Simulation summary

Y4Co4Al (C2/m) | r²SCAN | formation energy relative to the convex hull: 14 meV per atom | cohesive energy per atom: 4.53 eV/atom | density of states at the Fermi energy: 0.70 per eV per atom | unrenormalised electronic heat capacity coefficient: 14.85 mJ/(mol K²) | mass density: 5.77 g cm⁻³
CaZrGe2O7 (No. 5), element: Ca | r²SCAN, harmonic, at constant volume | lattice specific heat at 298 K in the harmonic approximation (r2SCAN): 202 J/(mol K)